Simulation summary

crystal	symmetry	method	result
Ba2NiPdN	P4/mmm	DFT-r2SCAN	Bader partial charge averaged over Ba sites 1.23 e; Bader partial charge averaged over Ni sites 0.12 e; Bader partial charge averaged over Pd sites -1.17 e; Bader partial charge averaged over N sites -1.40 e
HfTiNi	Cmcm, no. 63	DFT-r2SCAN	Bader partial charge averaged over Hf sites 0.74 e; Bader partial charge averaged over Ti sites 0.83 e; Bader partial charge averaged over Ni sites -1.39 e